Computed values

Ga3InN4 (R3m)
functional: GGA-PBEsol
remark: without LO-TO splitting
maximum zone-center phonon frequency (no LO-TO splitting): 709 cm^-1

Li2NiCl5 (Cmcm, No. 63)
functional: r2SCAN+U+rVV10
n-type DOS effective mass: 2.2 mₑ
effective conduction band density of states (300 K): 8.1e+19 cm^-3
separation between the lowest conduction band and the next one of the same spin: 0.84 eV
hole mass: 2.2 mₑ
density of states effective mass of holes: 4.1 mₑ
effective valence band density of states (300 K): 2.1e+20 cm^-3

Y8CAs3Te3 (R-3m, No. 166)
functional: r2SCAN+rVV10
ρλ figure of merit along the worst transport axis: 46.1 ×10⁻¹⁶ Ω m²

IrNb9S20 (P-1, No. 2)
functional: r2SCAN+rVV10
Ir 5d partial density of states at the Fermi level per eV per Ir atom: 0.11
Nb 4d partial density of states at the Fermi level per eV per Nb atom: 0.71
S 3p partial density of states at the Fermi level per eV per S atom: 0.13